Crystal & Space group & Case & Theory & Remark & Result \\
\hline
orthorhombic InOF & #70 & hole carriers & r2SCAN+SOC & - & thermoelectric power at room temperature and a carrier density of 1e+18 cm⁻³ 519 μV/K; thermoelectric power at room temperature and a carrier density of 1e+19 cm⁻³ 324 μV/K; thermoelectric power at room temperature and a carrier density of 1e+20 cm⁻³ 152 μV/K; thermoelectric power at room temperature and a carrier density of 1e+21 cm⁻³ 111 μV/K \\
Ba3In2O5Te & P4/mmm & holes & r2SCAN+SOC & The undoped crystal's own electrons and holes change the coefficient by 10 μV/K or more up to 10¹⁹ per cm³ at 300 K, up to 10²⁰ at 600 K and up to 10²⁰ at 900 K, and the second set's often at heavier doping and lower temperature too. Those values, of which some even have their sign reversed, hang on the gap, and on giving electrons and holes the same relaxation time. r2SCAN usually makes a gap too narrow. HSE06 gives these bands a gap of 0.42 eV & thermoelectric power at room temperature and a carrier density of 1e+18 cm⁻³ -42 μV/K; thermoelectric power at room temperature and a carrier density of 1e+19 cm⁻³ 99 μV/K; thermoelectric power at room temperature and a carrier density of 1e+20 cm⁻³ 105 μV/K; thermoelectric power at room temperature and a carrier density of 1e+21 cm⁻³ 69 μV/K \\
orthorhombic AgYBaTe₃ & #63 & electrons as charge carriers & r2SCAN+SOC & The undoped crystal's own electrons and holes change the coefficient by 10 μV/K or more up to 10¹⁸ per cm³ at 900 K, and the second set's often at heavier doping and lower temperature too. Those values hang on the gap, and on giving electrons and holes the same relaxation time. r2SCAN usually makes a gap too narrow. HSE06 gives these bands a gap of 1.09 eV & thermoelectric power at room temperature and a carrier density of 1e+18 cm⁻³ -443 μV/K; thermoelectric power at room temperature and a carrier density of 1e+19 cm⁻³ -250 μV/K; thermoelectric power at room temperature and a carrier density of 1e+20 cm⁻³ -91 μV/K; thermoelectric power at room temperature and a carrier density of 1e+21 cm⁻³ -25 μV/K \\
tetragonal Lu₂Sr₃O₆ & #139 & electrons as charge carriers & HSE06+SOC & - & thermoelectric power at room temperature and a carrier density of 1e+18 cm⁻³ -377 μV/K; thermoelectric power at room temperature and a carrier density of 1e+19 cm⁻³ -189 μV/K; thermoelectric power at room temperature and a carrier density of 1e+20 cm⁻³ -57 μV/K; thermoelectric power at room temperature and a carrier density of 1e+21 cm⁻³ -30 μV/K \\
PbPdF4 & I4/mcm & holes & r2SCAN+SOC & The undoped crystal's own electrons and holes change the coefficient by 10 μV/K or more up to 10¹⁹ per cm³ at 900 K, and the second set's often at heavier doping and lower temperature too. Those values, of which some even have their sign reversed, hang on the gap, and on giving electrons and holes the same relaxation time. r2SCAN usually makes a gap too narrow. HSE06 gives these bands a gap of 2.87 eV; The holes are so heavy that they may hop rather than move in bands, which the calculation assumes & thermoelectric power at room temperature and a carrier density of 1e+18 cm⁻³ 698 μV/K; thermoelectric power at room temperature and a carrier density of 1e+19 cm⁻³ 500 μV/K; thermoelectric power at room temperature and a carrier density of 1e+20 cm⁻³ 312 μV/K; thermoelectric power at room temperature and a carrier density of 1e+21 cm⁻³ 160 μV/K \\
orthorhombic AlMg₁₄CuO₁₆ & #47 & hole carriers & HSE06+SOC & - & thermoelectric power at room temperature and a carrier density of 1e+18 cm⁻³ 681 μV/K; thermoelectric power at room temperature and a carrier density of 1e+19 cm⁻³ 483 μV/K; thermoelectric power at room temperature and a carrier density of 1e+20 cm⁻³ 283 μV/K; thermoelectric power at room temperature and a carrier density of 1e+21 cm⁻³ 74 μV/K \\
tetragonal GaCuGeS₄ & #82 & electrons as charge carriers & r2SCAN+SOC & - & thermoelectric power at room temperature and a carrier density of 1e+18 cm⁻³ -469 μV/K; thermoelectric power at room temperature and a carrier density of 1e+19 cm⁻³ -276 μV/K; thermoelectric power at room temperature and a carrier density of 1e+20 cm⁻³ -114 μV/K; thermoelectric power at room temperature and a carrier density of 1e+21 cm⁻³ -44 μV/K \\
trigonal SnCaTeO₆ & #149 & hole carriers & HSE06+SOC & The holes are so heavy that they may hop rather than move in bands, which the calculation assumes & thermoelectric power at room temperature and a carrier density of 1e+18 cm⁻³ 756 μV/K; thermoelectric power at room temperature and a carrier density of 1e+19 cm⁻³ 558 μV/K; thermoelectric power at room temperature and a carrier density of 1e+20 cm⁻³ 362 μV/K; thermoelectric power at room temperature and a carrier density of 1e+21 cm⁻³ 182 μV/K \\
monoclinic Ba₂SrB₂O₆ & #12 & hole carriers & r2SCAN+SOC & - & thermoelectric power at room temperature and a carrier density of 1e+18 cm⁻³ 675 μV/K; thermoelectric power at room temperature and a carrier density of 1e+19 cm⁻³ 477 μV/K; thermoelectric power at room temperature and a carrier density of 1e+20 cm⁻³ 281 μV/K; thermoelectric power at room temperature and a carrier density of 1e+21 cm⁻³ 118 μV/K \\
tetragonal MgCs₂H₄ & #139 & electrons as charge carriers & HSE06+SOC & - & thermoelectric power at room temperature and a carrier density of 1e+18 cm⁻³ -506 μV/K; thermoelectric power at room temperature and a carrier density of 1e+19 cm⁻³ -310 μV/K; thermoelectric power at room temperature and a carrier density of 1e+20 cm⁻³ -134 μV/K; thermoelectric power at room temperature and a carrier density of 1e+21 cm⁻³ -51 μV/K \\
monoclinic Ge₃SeS₂ & #11 & electrons as charge carriers & r2SCAN+SOC & The undoped crystal's own electrons and holes change the coefficient by 10 μV/K or more up to 10¹⁹ per cm³ at 900 K, and the second set's often at heavier doping and lower temperature too. Those values hang on the gap, and on giving electrons and holes the same relaxation time. r2SCAN usually makes a gap too narrow. HSE06 gives these bands a gap of 0.88 eV & thermoelectric power at room temperature and a carrier density of 1e+18 cm⁻³ -385 μV/K; thermoelectric power at room temperature and a carrier density of 1e+19 cm⁻³ -200 μV/K; thermoelectric power at room temperature and a carrier density of 1e+20 cm⁻³ -77 μV/K; thermoelectric power at room temperature and a carrier density of 1e+21 cm⁻³ -60 μV/K \\
monoclinic SnZnAsP & #9 & electrons as charge carriers & HSE06+SOC & - & thermoelectric power at room temperature and a carrier density of 1e+18 cm⁻³ -181 μV/K; thermoelectric power at room temperature and a carrier density of 1e+19 cm⁻³ -57 μV/K; thermoelectric power at room temperature and a carrier density of 1e+20 cm⁻³ -75 μV/K \\
tetragonal ordered Hg₀.₅Cd₀.₅Te & #122 & electrons as charge carriers & HSE06+SOC & - & thermoelectric power at room temperature and a carrier density of 1e+18 cm⁻³ -130 μV/K; thermoelectric power at room temperature and a carrier density of 1e+19 cm⁻³ -42 μV/K \\
tetragonal LiSi & #88 & hole carriers & HSE06+SOC & - & thermoelectric power at room temperature and a carrier density of 1e+18 cm⁻³ 340 μV/K; thermoelectric power at room temperature and a carrier density of 1e+19 cm⁻³ 191 μV/K; thermoelectric power at room temperature and a carrier density of 1e+20 cm⁻³ 118 μV/K; thermoelectric power at room temperature and a carrier density of 1e+21 cm⁻³ 37 μV/K \\
Ga3AsTe2Se & Cm & electrons & HSE06+SOC & - & thermoelectric power at room temperature and a carrier density of 1e+18 cm⁻³ -305 μV/K; thermoelectric power at room temperature and a carrier density of 1e+19 cm⁻³ -174 μV/K; thermoelectric power at room temperature and a carrier density of 1e+20 cm⁻³ -81 μV/K; thermoelectric power at room temperature and a carrier density of 1e+21 cm⁻³ -25 μV/K \\
laitakarite (Bi₄Se₃) & - & hole carriers & HSE06+SOC & - & thermoelectric power at room temperature and a carrier density of 1e+18 cm⁻³ -41 μV/K; thermoelectric power at room temperature and a carrier density of 1e+19 cm⁻³ -41 μV/K; thermoelectric power at room temperature and a carrier density of 1e+20 cm⁻³ -34 μV/K; thermoelectric power at room temperature and a carrier density of 1e+21 cm⁻³ 17 μV/K \\
rhombohedral Nb₃TaLi₄O₁₂ & #146 & hole carriers & HSE06+SOC & - & thermoelectric power at room temperature and a carrier density of 1e+18 cm⁻³ 704 μV/K; thermoelectric power at room temperature and a carrier density of 1e+19 cm⁻³ 507 μV/K; thermoelectric power at room temperature and a carrier density of 1e+20 cm⁻³ 316 μV/K; thermoelectric power at room temperature and a carrier density of 1e+21 cm⁻³ 162 μV/K \\
T-TaYO₄ & #88 & electrons as charge carriers & r2SCAN+SOC & - & thermoelectric power at room temperature and a carrier density of 1e+18 cm⁻³ -725 μV/K; thermoelectric power at room temperature and a carrier density of 1e+19 cm⁻³ -527 μV/K; thermoelectric power at room temperature and a carrier density of 1e+20 cm⁻³ -329 μV/K; thermoelectric power at room temperature and a carrier density of 1e+21 cm⁻³ -135 μV/K \\
Cu2HgSnTe2S2 & C2 & electrons & r2SCAN+SOC & The undoped crystal's own electrons and holes change the coefficient by 10 μV/K or more up to 10¹⁸ per cm³ at 300 K, up to 10¹⁹ at 600 K and up to 10²⁰ at 900 K, and the second set's often at heavier doping and lower temperature too. Those values hang on the gap, and on giving electrons and holes the same relaxation time. r2SCAN usually makes a gap too narrow. HSE06 gives these bands a gap of 0.51 eV & thermoelectric power at room temperature and a carrier density of 1e+18 cm⁻³ -110 μV/K; thermoelectric power at room temperature and a carrier density of 1e+19 cm⁻³ -109 μV/K; thermoelectric power at room temperature and a carrier density of 1e+20 cm⁻³ -54 μV/K \\
rhombohedral NaBS₂ & #167 & electrons as charge carriers & r2SCAN+SOC & - & thermoelectric power at room temperature and a carrier density of 1e+18 cm⁻³ -722 μV/K; thermoelectric power at room temperature and a carrier density of 1e+19 cm⁻³ -524 μV/K; thermoelectric power at room temperature and a carrier density of 1e+20 cm⁻³ -325 μV/K; thermoelectric power at room temperature and a carrier density of 1e+21 cm⁻³ -125 μV/K \\
monoclinic CaBaGeO₄ & #11 & electrons as charge carriers & r2SCAN+SOC & - & thermoelectric power at room temperature and a carrier density of 1e+18 cm⁻³ -396 μV/K; thermoelectric power at room temperature and a carrier density of 1e+19 cm⁻³ -207 μV/K; thermoelectric power at room temperature and a carrier density of 1e+20 cm⁻³ -66 μV/K \\
triclinic BiAs₂S₄ & #1 & electrons as charge carriers & r2SCAN+SOC & The undoped crystal's own electrons and holes change the coefficient by 10 μV/K or more up to 10¹⁸ per cm³ at 900 K, and the second set's often at heavier doping and lower temperature too. Those values hang on the gap, and on giving electrons and holes the same relaxation time. r2SCAN usually makes a gap too narrow. HSE06 gives these bands a gap of 1.36 eV & thermoelectric power at room temperature and a carrier density of 1e+18 cm⁻³ -540 μV/K; thermoelectric power at room temperature and a carrier density of 1e+19 cm⁻³ -343 μV/K; thermoelectric power at room temperature and a carrier density of 1e+20 cm⁻³ -157 μV/K; thermoelectric power at room temperature and a carrier density of 1e+21 cm⁻³ -50 μV/K \\
orthorhombic Ag₂GeSiTe₄ & #42 & hole carriers & r2SCAN+SOC & The undoped crystal's own electrons and holes change the coefficient by 10 μV/K or more up to 10¹⁸ per cm³ at 300 K, up to 10¹⁹ at 600 K and up to 10²⁰ at 900 K, and the second set's often at heavier doping and lower temperature too. Those values, of which some even have their sign reversed, hang on the gap, and on giving electrons and holes the same relaxation time. r2SCAN usually makes a gap too narrow. HSE06 gives these bands a gap of 0.41 eV & thermoelectric power at room temperature and a carrier density of 1e+18 cm⁻³ 146 μV/K; thermoelectric power at room temperature and a carrier density of 1e+19 cm⁻³ 218 μV/K; thermoelectric power at room temperature and a carrier density of 1e+20 cm⁻³ 96 μV/K; thermoelectric power at room temperature and a carrier density of 1e+21 cm⁻³ 46 μV/K \\
triclinic WSrON₂ & #1 & hole carriers & r2SCAN+SOC & The undoped crystal's own electrons and holes change the coefficient by 10 μV/K or more up to 10¹⁹ per cm³ at 900 K, and the second set's often at heavier doping and lower temperature too. Those values hang on the gap, and on giving electrons and holes the same relaxation time. r2SCAN usually makes a gap too narrow. HSE06 gives these bands a gap of 1.41 eV & thermoelectric power at room temperature and a carrier density of 1e+18 cm⁻³ 611 μV/K; thermoelectric power at room temperature and a carrier density of 1e+19 cm⁻³ 413 μV/K; thermoelectric power at room temperature and a carrier density of 1e+20 cm⁻³ 220 μV/K; thermoelectric power at room temperature and a carrier density of 1e+21 cm⁻³ 52 μV/K \\